| Crystal | Space group | Functional | Result |
|---|---|---|---|
| HgZnS2 | I-42d | DFT (LDA) | unit cell volume 340.7 Å³; number of formula units Z 4 |
| NaH2N | P-421m | PBEsol+D3(BJ) | volume of the unit cell (Z = 2) 69.21 Å³; volume per atom 8.651 Å³ |
| Bi2O2(SeO3) | Cm | r²SCAN+rVV10 | unit-cell volume 235.8 Å³; number of formula units Z 2 |
| PbMo6O12 | I4/m | hybrid DFT (HSE06) | unit-cell volume 890.0 Å³; number of atoms in the cell 76; volume per atom 11.71 Å³ |
| BaCu2ThS4 | C2/m | DFT (r2SCAN) | conventional cell volume 380.3 Å³; number of atoms in the cell 16 |
| Cs2Lu2Sn3O10 | Cmcm | DFT (r2SCAN) | cell volume V 1322 Å³; number of atoms in the cell 68; volume per atom 19.44 Å³ |
| ScGe | P21/m | PET-OMat-S (machine-learned potential) | unit-cell volume 77.41 Å³; number of formula units Z 2; volume per atom 19.35 Å³ |
| Cs2PtHg | Cmcm | DFT-PBE | unit cell volume (16 atoms) 627.7 Å³ |